Simulation summary

Task: estimate the derived from G0W0 from r²SCAN (with r²SCAN's spin-orbit coupling added) result for SrGaGeH (space group P3m1).
Answer: theoretical mismatch between 1.7 eV and the gap by G0W0 with spin-orbit coupling 0.46 eV